Calculated properties

Crystal & Symmetry & Case & Method & Remark & Seebeck coefficient at 300 K and a carrier concentration of 1e+18 cm⁻³ [μV/K] & Seebeck coefficient at 300 K and a carrier concentration of 1e+19 cm⁻³ [μV/K] & Seebeck coefficient at 300 K and a carrier concentration of 1e+20 cm⁻³ [μV/K] & Seebeck coefficient at 300 K and a carrier concentration of 1e+21 cm⁻³ [μV/K] \\
\hline
monoclinic Cu$_2$ZnGeTe$_2$S$_2$ & #5 & electrons & r2SCAN + spin-orbit coupling & The undoped crystal's own electrons and holes change the coefficient by 10 μV/K or more up to 10¹⁸ per cm³ at 600 K and up to 10¹⁹ at 900 K, and the second set's often at heavier doping and lower temperature too. Those values hang on the gap, and on giving electrons and holes the same relaxation time. r2SCAN usually makes a gap too narrow. HSE06 gives these bands a gap of 0.93 eV & -353 & -195 & -75 & -23 \\
orthorhombic Mg$_6$Sn$_2$Si & #71 & holes & HSE06 + spin-orbit coupling & - & 399 & 230 & 107 & 34 \\